Crystal, Space group, Functional, Result
Cs2CdTe2, Ibam, PBEsol, cell volume V 882.1 Å³; number of formula units Z 4
AlAgLi2, No. 225, RPBE, unit cell volume (Z = 4) 258.5 Å³; volume per atom 16.16 Å³
MgHgO10, C2/m, PBE, unit cell volume (24 atoms) 290.8 Å³; volume per atom 12.12 Å³
ZnAgAu2, No. 99, r²SCAN+SOC, unit cell volume 65.67 Å³; number of atoms in the cell 4
Co4InO8, F-43m, r²SCAN+U, volume of the unit cell (52 atoms) 546.5 Å³
AlTaTiC, No. 186, PBEsol, cell volume V 110.8 Å³; number of formula units Z 2
AlBN2, No. 3, r2SCAN, cell volume V (Z = 7) 258.4 Å³; volume per atom 9.230 Å³
Ca3CdN, Pm-3m, r2SCAN, unit-cell volume (5 atoms) 119.3 Å³